First-principles data

We ran hybrid DFT (HSE06) on TeO2 (Ia-3) (carriers: electrons) and found that its minimum vertical separation between the two lowest conduction bands near the CBM (HSE06, up to 5 eV) is 1.00 eV.